Simulation summary

| formula | symmetry | method | remark | result |
|---|---|---|---|---|
| BiLi<sub>2</sub>Na | Immm, orthorhombic | PBEsol+SOC | - | unit cell volume (Z = 2) 167.5 Å³; volume per atom 20.94 Å³ |
| As<sub>4</sub>Ga<sub>3</sub>In<sub>3</sub>P<sub>2</sub> | Pm, monoclinic | GGA-PBEsol | - | conventional cell volume (12 atoms) 292.5 Å³ |
| La<sub>4</sub>Mg<sub>2</sub>PdZn<sub>3</sub> | Immm, orthorhombic | r²SCAN | - | cell volume 1058 Å³; number of atoms in the cell 40; volume per atom 26.45 Å³ |
| Ag<sub>3</sub>Te<sub>8</sub>Y<sub>3</sub>Zr | R-3m, rhombohedral | GGA-PBEsol | - | unit cell volume (hexagonal axes) 1310 Å³; number of formula units Z 3 |
| AlC<sub>2</sub>TiV<sub>4</sub> | P-6m2, hexagonal | TM | - | unit cell volume (Z = 1) 96.59 Å³; volume per atom 12.07 Å³ |
| Pb<sub>2</sub>ZrTiO<sub>6</sub> (lead zirconate titanate 50/50) | I4mm, tetragonal | DFT-LDA | - | unit cell volume 259.0 Å³; number of atoms in the cell 20 |
| C<sub>2</sub>NbTa | P6<sub>3</sub>/mmc, hexagonal | r²SCAN | - | unit cell volume 89.12 Å³; number of formula units Z 2 |
| FeV | R-3m, rhombohedral | GGA-PBEsol | - | volume of the conventional unit cell (hexagonal axes) 68.63 Å³; number of atoms in the cell 6 |
| CsH<sub>2</sub>Li | Pmna, orthorhombic | r²SCAN | - | unit cell volume 503.5 Å³; number of atoms in the cell 16 |
| Cd<sub>2</sub>Th | P6/mmm, hexagonal | r²SCAN | - | cell volume (3 atoms) 76.23 Å³ |
| NaGaO<sub>2</sub> (sodium metagallate) | Fd-3m, cubic | r²SCAN+rVV10 | - | volume of the conventional unit cell 634.2 Å³; number of formula units Z 16 |
| CuGaO<sub>6</sub>Si<sub>2</sub> | R32, rhombohedral | GGA-PBEsol | - | volume of the unit cell (hexagonal axes, 30 atoms) 252.4 Å³; volume per atom 8.414 Å³ |
| Sc2MgMnC | P4/mmm | r²SCAN | - | unit cell volume (5 atoms) 85.05 Å³ |
| Ca<sub>3</sub>O<sub>8</sub>Zn<sub>5</sub> | P3m1, trigonal | PET-MAD-S 1.6 (machine-learned potential) | - | unit cell volume (Z = 1) 220.8 Å³; volume per atom 13.80 Å³ |
| Rb3BiSe4 | I-43m | BEEF-vdW | - | unit-cell volume 626.9 Å³; number of atoms in the cell 16 |
| cubic Laves phase erbium dialuminide | - | r²SCAN | - | unit cell volume 470.6 Å³; number of formula units Z 8 |
| CGa<sub>2</sub>S | I-42d, tetragonal | SevenNet-l3i5 (machine-learned potential) | - | unit cell volume (16 atoms) 258.8 Å³ |
| B20 PtAl | P213 | PET-OMat-S (machine-learned potential) | - | unit-cell volume 118.6 Å³; number of formula units Z 4; volume per atom 14.83 Å³ |
| Cd14SnTe16 | P-42m | r²SCAN+rVV10 | - | conventional cell volume (31 atoms) 1081 Å³; volume per atom 34.86 Å³ |
| Ba<sub>8</sub>Ge<sub>8</sub>H<sub>3</sub> | Cmm2, orthorhombic | r²SCAN+rVV10 | - | unit cell volume 1055 Å³; number of formula units Z 2; volume per atom 27.76 Å³ |
| CuTe<sub>2</sub>Ti<sub>6</sub> | P-62m, hexagonal | PET-OMAD-S (machine-learned potential) | - | unit cell volume 153.9 Å³; number of formula units Z 1 |
| Ba2RhOF6 | Cc | r²SCAN | - | unit cell volume (Z = 4) 614.8 Å³ |
| BrO<sub>3</sub>Rb | R3m, rhombohedral | MACE-MPA-0 (machine-learned potential) | doubtful: it relaxed to a cell whose proportions differ from the given one's by over 8% | cell volume (hexagonal axes, 15 atoms) 307.1 Å³ |
| Ca<sub>2</sub>H<sub>2</sub>O<sub>8</sub>P<sub>2</sub> | C2, monoclinic | r²SCAN | - | unit-cell volume (Z = 2) 299.9 Å³ |